Computed values

PtCrTaO6 (P42nm) by PBEsol+U → electronic part of the relative permittivity (ε_el) 7.48, ionic contribution to the dielectric constant 9.64, index of refraction (n) 2.73, Δn 0.196, electronic zero-frequency reflectivity R(0) 0.216, electronic contribution to the polarizability 15.9 Å³ per formula unit
orthorhombic Ca3GeO (Pnma, #62) by r2SCAN → electronic part of the relative permittivity (ε_el) 13.0, ionic contribution to the dielectric constant 16.2, index of refraction (n) 3.60, Δn 0.012, electronic zero-frequency reflectivity R(0) 0.319, electronic contribution to the polarizability 19.9 Å³ per formula unit